compound, space group, method, result
Y3Al4C5, P63/mmc, r2SCAN, magnetic moment per formula unit 0.67 μB
Zr2InC MAX phase, -, r2SCAN, total spin moment per formula unit 0.00 μB